{"compound": "BaYFe4O7", "space_group": "C2", "method": "r²SCAN+U", "splitting between the top valence band and the next same-spin band [eV]": 0.13}
{"compound": "glassy (SnO₂)₀.₆₉₈(ZrO₂)₀.₂₀₈(Ga₂O₃)₀.₀₄₂(WO₃)₀.₀₅₂", "method": "r2SCAN meta-GGA", "remark": "a learned potential made the glass", "εs": 16.731}
{"compound": "NbVGe₂Sb₂", "space_group": "No. 99", "method": "r2SCAN meta-GGA", "smallest germanium–germanium separation d_min [angstrom]": 2.60, "minimum V–Ge interatomic distance [angstrom]": 2.65, "minimum Nb–Ge interatomic distance [angstrom]": 2.74, "minimum V–Sb interatomic distance [angstrom]": 2.81, "minimum Nb–Sb interatomic distance [angstrom]": 2.87}
{"compound": "thiospinel Ni₂CoS₄", "space_group": "No. 227", "method": "r2SCAN meta-GGA", "magnon energy bandwidth [meV]": 284}
{"compound": "Pd₃Ag₇", "space_group": "No. 12", "method": "r2SCAN meta-GGA", "second-order elastic constant C44 [GPa]": 57.8, "second-order elastic constant C55 [GPa]": 25.8, "second-order elastic constant C66 [GPa]": 50.3, "second-order elastic constant C15 [GPa]": 14.0, "second-order elastic constant C25 [GPa]": 4.0, "second-order elastic constant C35 [GPa]": -15.7}
{"compound": "BaCu₂P₂Se₆", "space_group": "No. 2", "method": "r²SCAN+rVV10", "G [GPa]": 12.2, "modulus of elasticity [GPa]": 32.1, "Poisson's ratio (μ)": 0.31, "density [g/cm^3]": 4.69, "B [GPa]": 25.5, "universal anisotropy index (5G_V/GR + KV/KR − 6)": 5.8}
{"compound": "cubic yttrium(III) oxide", "space_group": "No. 206", "system": "oxygen-site boron", "method": "r²SCAN with HSE06 band edges", "remark": "further charges may be stable", "ZPL for capture of a valence-band hole (initial charge state +2) [eV]": 3.46, "⟨ħω⟩ (h⁺ capture, initial q = +2) [meV]": 52, "emission maximum assuming radiative hole capture by a center of charge +2 [eV]": 2.46}
{"compound": "CsAuO", "space_group": "No. 139", "method": "r²SCAN+rVV10", "Vzz at the Cs nucleus [×10²¹ V/m²]": 11.0, "Cs-site field-gradient asymmetry parameter": 0.81, "modulus of the cesium nuclear quadrupole coupling e²Qq/h [MHz]": 0.913, "highest ν_NQR(Cs) [MHz]": 0.182, "Vzz at the O nucleus [×10²¹ V/m²]": -12.0, "O-site field-gradient asymmetry parameter": 0.24}
{"compound": "Ta₄NiGe", "space_group": "No. 124", "method": "r2SCAN meta-GGA", "ρλ along the worst axis [×10⁻¹⁶ Ω m²]": 29.2}
{"compound": "BaMgNiF6", "space_group": "P-31c", "method": "r²SCAN+U", "remark": "has imaginary modes", "most negative vibrational frequency of the lattice [1/cm]": -14, "upper limit of the phonon spectrum [1/cm]": 530}
{"compound": "HgCd₂O₃", "space_group": "No. 166", "method": "r2SCAN meta-GGA", "percentage change in lattice constant a for a volume change of 1%": 0.46, "percent change in lattice parameter c per 1% change in volume": 0.08}
{"compound": "Rb₂SeF₆", "space_group": "No. 164", "method": "r2SCAN meta-GGA", "Rb 4p orbital occupancy per atom": 6.0, "barycentre of the filled part of the Rb 4p band referenced to the valence band edge Ev [eV]": -8.47, "Se 4p orbital occupancy per atom": 1.7, "barycentre of the filled part of the Se 4p band referenced to the valence band edge Ev [eV]": -6.21, "F 2p orbital occupancy per atom": 5.5, "barycentre of the filled part of the F 2p band referenced to the valence band edge Ev [eV]": -3.23}
{"compound": "C2/c SnNb2O6(100) on Pnma Ca2SiO4(010)", "method": "r²SCAN+rVV10 with HSE06 band edges", "valence band offset ΔEv (positive if lower in the substrate) [eV]": 2.05, "conduction band offset ΔEc (positive if lower in the substrate) [eV]": -1.40}
{"compound": "Cs₂HfTe₃", "space_group": "No. 63", "method": "r²SCAN+rVV10", "mean Bader basin volume V_Bader of Cs [Å^3]": 41.8, "mean Bader basin volume V_Bader of Hf [Å^3]": 16.7, "mean Bader basin volume V_Bader of Te [Å^3]": 54.1}
{"compound": "Cs2Sb2OTe3", "space_group": "P1", "method": "DFT (PBEsol)", "remark": "doubtful", "CBM effective mass [mₑ]": 0.88}
{"compound": "β-Sn", "space_group": "I41/amd", "system": "+1.5% uniaxial strain along [100]", "method": "DFT (PBEsol)", "D(E) averaged from about 0.2 eV below to about 0.2 eV above EF [states/eV per atom]": 0.470, "mean magnitude of the group velocity on the Fermi surface [10⁵ m/s]": 12.79, "E_strain [meV per atom]": 0.519, "axial stress under uniaxial loading (tensile positive) [GPa]": 0.498}
{"compound": "Pb3Zr2TiO9", "space_group": "Cm", "method": "r2SCAN meta-GGA", "hull distance [meV per atom]": 32, "E_coh [eV atom⁻¹]": 5.98, "density [g/cm^3]": 7.80, "formation energy with SOC [eV atom⁻¹]": -2.583}
{"compound": "Ti₄NbNi₃Ge₄", "space_group": "No. 6", "system": "nickel-site palladium (3-fold site), 1 in 6", "method": "MS0", "remark": "doubtful: it includes the strain energy of another functional's geometry", "substitution energy E_sub [eV]": -0.4}
{"compound": "Zr₆RhZn₅", "space_group": "No. 71", "method": "r2SCAN meta-GGA", "bare Drude plasma energy [eV]": 2.10, "smallest principal Drude plasma energy ħω_p [eV]": 1.89, "lowest bulk plasmon energy [eV]": 15.01, "percentage of solar radiation absorbed by an opaque slab [%]": 43, "VLT (10 nm film) [%]": 21, "hyperbolic bandwidth [eV]": 0.00}
{"compound": "MgAu5", "space_group": "P-62m", "method": "r2SCAN meta-GGA", "smallest gold–gold separation d_min [angstrom]": 2.87, "minimum Mg–Au interatomic distance [angstrom]": 2.90}
{"compound": "In2AlP2Sb", "space_group": "P3m1", "method": "SCAN+rVV10", "D(E) averaged from about 0.2 eV below to about 0.2 eV above EF [states/eV per atom]": 0.030}
{"compound": "Ba₃CrU₂O₉", "space_group": "No. 8", "method": "r²SCAN+U", "magnetic moment on the chromium atom [μB]": 2.44}
{"compound": "ZrTiPd₂", "space_group": "No. 123", "system": "-1.5% biaxial strain in the (001) plane, other dimensions held", "method": "HSE06 hybrid DFT", "calculated electronic band gap [eV]": 0.0}
{"compound": "ZrPd₂P₂", "space_group": "No. 164", "method": "r2SCAN meta-GGA", "mean Bader effective charge QB of Zr [e]": 1.76, "mean Bader effective charge QB of Pd [e]": -0.13, "mean Bader effective charge QB of P [e]": -0.75}